Calculated properties

Calculations on the barium zirconium titanium oxide Ba3Zr2TiO9 [P-3m1, trigonal] with r2SCAN meta-GGA yield an incompressibility of 168 GPa.
With HISS, we obtain for ordered AgIn0.5Ga0.5S0.5Se1.5 [P1, triclinic] an incompressibility of 57 GPa.